Simulation summary

* MgZrNi$_2$Bi$_2$ (space group I$\bar{4}$2d): DFT (r2SCAN) n-type DOS effective mass 2.1 mₑ, effective DOS N$_c$ (T = 300 K) 7.4e+19 per cm³, E$_{CB2}$ − E$_{CB1}$ 0.00 eV, valence-band hole effective mass 0.34 mₑ, m*$_{DOS}$,h 0.32 mₑ, effective DOS N$_v$ (T = 300 K) 4.6e+18 per cm³
* V$_3$O$_3$(PO$_4$) (space group R3m): r²SCAN+U n-type DOS effective mass 8.9 mₑ, effective DOS N$_c$ (T = 300 K) 6.7e+20 per cm³, energy offset of the next same-spin conduction band 0.00 eV, opposite-spin CB edge relative to the overall CB minimum 1.29 eV, valence-band hole effective mass 4.5 mₑ, m*$_{DOS}$,h 4.6 mₑ
* FrRbSb$_3$ (space group Fmmm): r²SCAN+rVV10 n-type DOS effective mass 1.7 mₑ, effective DOS N$_c$ (T = 300 K) 5.5e+19 per cm³, E$_{CB2}$ − E$_{CB1}$ 0.09 eV, valence-band hole effective mass 0.37 mₑ, m*$_{DOS}$,h 0.37 mₑ, effective DOS N$_v$ (T = 300 K) 5.7e+18 per cm³
* Ba3NdRu2O9 (space group No. 176): DFT (r2SCAN) n-type DOS effective mass 2.3 mₑ, effective DOS N$_c$ (T = 300 K) 8.7e+19 per cm³, energy offset of the next same-spin conduction band 0.03 eV, valence-band hole effective mass 12 mₑ, m*$_{DOS}$,h 12 mₑ, effective DOS N$_v$ (T = 300 K) 1e+21 per cm³
* Ag$_2$MnPuO$_6$ (space group R$\bar{3}$): DFT (r2SCAN) n-type DOS effective mass 4.3 mₑ, effective DOS N$_c$ (T = 300 K) 2.3e+20 per cm³, energy offset of the next same-spin conduction band 0.00 eV, opposite-spin CB edge relative to the overall CB minimum 0.93 eV, valence-band hole effective mass 3.8 mₑ, m*$_{DOS}$,h 6.9 mₑ
* Ba$_5$Ru$_2$O$_9$Br$_2$ (space group P6$_3$/mmc): DFT (r2SCAN) n-type DOS effective mass 4.8 mₑ, effective DOS N$_c$ (T = 300 K) 2.6e+20 per cm³, energy offset of the next same-spin conduction band 0.00 eV, valence-band hole effective mass 11 mₑ, m*$_{DOS}$,h 14 mₑ, effective DOS N$_v$ (T = 300 K) 1.4e+21 per cm³
* Na7US6 (space group No. 146): DFT (r2SCAN) n-type DOS effective mass 11 mₑ, effective DOS N$_c$ (T = 300 K) 9.3e+20 per cm³, energy offset of the next same-spin conduction band 0.07 eV, m*$_{DOS}$,h 22 mₑ, effective DOS N$_v$ (T = 300 K) 2.6e+21 per cm³, valence-band separation E$_{v1}$ − E$_{v2}$ within the VBM spin channel 0.41 eV
* Ra$_2$LuNpO$_6$ (space group Fm$\bar{3}$m): DFT (r2SCAN) n-type DOS effective mass 26 mₑ, effective DOS N$_c$ (T = 300 K) 3.3e+21 per cm³, energy offset of the next same-spin conduction band 0.00 eV, valence-band hole effective mass 6.0 mₑ, m*$_{DOS}$,h 5.6 mₑ, effective DOS N$_v$ (T = 300 K) 3.3e+20 per cm³
* PbZnP$_2$O$_7$ (space group P2$_1$/c): DFT (r2SCAN) n-type DOS effective mass 1.1 mₑ, effective DOS N$_c$ (T = 300 K) 3e+19 per cm³, E$_{CB2}$ − E$_{CB1}$ 0.30 eV, valence-band hole effective mass 3.7 mₑ, m*$_{DOS}$,h 6.1 mₑ, effective DOS N$_v$ (T = 300 K) 3.8e+20 per cm³
* Fr$_2$KScCl$_6$ (space group Fm$\bar{3}$m): r²SCAN+rVV10 n-type DOS effective mass 9.2 mₑ, effective DOS N$_c$ (T = 300 K) 7.1e+20 per cm³, E$_{CB2}$ − E$_{CB1}$ 0.00 eV, valence-band hole effective mass 3.2 mₑ, m*$_{DOS}$,h 11 mₑ, effective DOS N$_v$ (T = 300 K) 9.5e+20 per cm³
* PbPtTiO$_6$ (space group P$\bar{3}$1c): DFT (r2SCAN) n-type DOS effective mass 0.93 mₑ, effective DOS N$_c$ (T = 300 K) 2.2e+19 per cm³, E$_{CB2}$ − E$_{CB1}$ 0.67 eV, valence-band hole effective mass 2.8 mₑ, m*$_{DOS}$,h 8.4 mₑ, effective DOS N$_v$ (T = 300 K) 6.1e+20 per cm³
* CsCuSe$_4$ (space group P2$_1$2$_1$2$_1$): r²SCAN+rVV10 n-type DOS effective mass 5.6 mₑ, effective DOS N$_c$ (T = 300 K) 3.3e+20 per cm³, E$_{CB2}$ − E$_{CB1}$ 0.00 eV, valence-band hole effective mass 4.8 mₑ, m*$_{DOS}$,h 8.1 mₑ, effective DOS N$_v$ (T = 300 K) 5.7e+20 per cm³